DFT results

formula & symmetry & system & theory & mean atomic volume [A^3/atom] \\
\hline
Mg3LaN3 & P-6m2 & - & r²SCAN & 13.3 \\
zirconium pentatelluride & Cmcm & +0.75% axial strain in the [001] direction & LDA & 32.2 \\
Pd2HfP2 & P-3m1 & - & LAK & 17.0 \\
Sc2GeTe4 & R-3m & - & r²SCAN+rVV10 & 29.1 \\
AuAc4LiO8 & Cmmm & - & r²SCAN & 16.2 \\
IrKF5 & C2/c & - & r²SCAN & 15.3 \\
Sc2Mg2S2Se3 & P-3m1 & - & HSE06+D3 & 24.6 \\
MnSrGe2 & P2_1/m & - & r²SCAN & 22.3 \\
Al3Ni2Ca & P6/mmm & - & r²SCAN & 15.9 \\
MnBiTlCl6 & P-31c & - & r²SCAN+U+rVV10 & 30.1 \\
Ir8Sr3NaKSi8 & I4mm & - & r²SCAN+rVV10 & 18.6 \\
Ru12La2Si7 & P-6 & - & r²SCAN & 15.2 \\